Calculated properties

- orthorhombic FePdPt2O6 (No. 65), at T = 300 K: r²SCAN+U median mean free path of heat carriers 120 nm, median group velocity of heat-carrying phonons 3.1 km/s, median heat-carrier lifetime 31 ps
- SiGe/Dy0.8Si0.2O1.6 interface: r²SCAN (remark: a learned potential made the glass; this method failed its lab check) gate insulator density ρ_ins 7.271 g/cc, relative permittivity of the insulating film at optical frequencies 3.515
- Pb3P2Se6 (P-3): TM directional harmonic mean hole mass ⟨1/mh*⟩⁻¹ 0.344 m_e
- BaSe2S (P-421m): r²SCAN+rVV10 cell volume per atom 27 Å³/atom